Computed values

Compound & Space group & Functional & Result \\
\hline
orthorhombic Ga$_2$FeSc & Cmcm, orthorhombic & r2SCAN & mean atomic volume 16.0 A^3/atom \\
orthorhombic VBaOF$_4$ & Pca2$_1$, orthorhombic & r2SCAN+U & K$_0$ 59 GPa \\